Simulation summary

## YLaAl2Si2 [P-3m1, #164]
DFT-PBEsol results
frequency of the lowest Γ-point optical mode (negative values denote imaginary frequencies): 114.9 cm^-1
ab-plane electron-phonon resistivity at 300 K: 21.92 uOhm cm
phonon-limited electrical resistivity ρc at 300 K: 35.25 uOhm cm
e-ph coupling constant: 0.172
electron mean free path at 300 K: 14.89 nm